{"formula": "zinc-blende GeSi", "sg": "F-43m", "case": "K on Ge's site, in the growth that favours it most", "xc": "r2SCAN with HSE06 band edges", "ΔEf(q = +1) with the Fermi energy at the VBM [eV]": 4.97, "ΔEf(q = 0) with the Fermi energy at the VBM [eV]": 5.14, "ΔEf(q = -1) with the Fermi energy at the VBM [eV]": 5.77, "ΔEf(q = -2) with the Fermi energy at the VBM [eV]": 6.78, "ΔEf(q = -3) with the Fermi energy at the VBM [eV]": 8.02}
{"formula": "Sn5Te4", "sg": "Cm", "xc": "r2SCAN+rVV10", "magnetic moment per atom [μ_B/atom]": 0.00}
{"formula": "ThCr2Si2-type Co2SrP2", "sg": "I4/mmm", "case": "(101) facet, a half-occupied layer of Sr termination above Co", "xc": "r²SCAN", "surface energy per unit area [J/m²]": 1.31}
{"formula": "Ba2Sc2O5", "sg": "Ima2", "xc": "HSE06", "ε_inf": 3.73, "refractive index n": 1.93, "double refraction": 0.010, "optical reflectivity at photon energies below Eg": 0.101, "electronic polarizability αe [Å³ per formula unit]": 16.7}
{"formula": "Y2C(0001)/Sb2Te3(0001) junction", "xc": "r2SCAN+rVV10", "remark": "this method failed a lab check: work of separation", "work of separation [J/m²]": 1.61}
{"formula": "R-3m YOF(0001) on Fm-3m Al(100)", "xc": "r2SCAN+rVV10", "remark": "this method missed its lab check", "film electronic permittivity (out-of-plane)": 3.11}
{"formula": "Nb6Ba11S28", "sg": "P1", "xc": "r2SCAN+rVV10", "24 component of the elastic stiffness tensor in Voigt notation [GPa]": 1.1, "25 component of the elastic stiffness tensor in Voigt notation [GPa]": -0.5, "26 component of the elastic stiffness tensor in Voigt notation [GPa]": -1.1, "34 component of the elastic stiffness tensor in Voigt notation [GPa]": 2.0, "35 component of the elastic stiffness tensor in Voigt notation [GPa]": -0.4, "36 component of the elastic stiffness tensor in Voigt notation [GPa]": 0.4}
{"formula": "Al2Se5", "sg": "I4/m", "case": "+1% biaxial strain parallel to (001)", "xc": "r2SCAN+D3(BJ)-ATM", "minimum optical phonon frequency ω_min at the Γ point (imaginary modes negative) [cm-1]": 96.63, "mean electronic dielectric constant ε∞": 8.313, "isotropically averaged refractive index n(λ → ∞)": 2.883, "signed birefringence (nε − nω)": -0.731}
{"formula": "GeSiSe3", "sg": "P2_1/c", "case": "(100) facet", "xc": "r2SCAN+D4", "surface IP [eV]": 5.53}
{"formula": "Y2SrBa3Sb2O12", "sg": "R3", "xc": "r²SCAN", "Fröhlich α (electrons)": 2.36, "electron-polaron binding energy Eb [meV]": 130, "m*_pol (electron) [m0]": 0.70, "effective longitudinal optical phonon frequency [meV]": 53}
{"formula": "lithium calcium germanate", "sg": "I-42m", "case": "(100) facet, 2 O termination above Li2CaGe, from the bulk band edges", "xc": "r²SCAN", "surface IP [eV]": 8.01}
{"formula": "Mo7V5", "sg": "C2/m", "xc": "r²SCAN", "reflectivity (450 nm) [%]": 57, "reflectivity (550 nm) [%]": 59, "reflectivity (633 nm) [%]": 60, "reflectivity (650 nm) [%]": 61}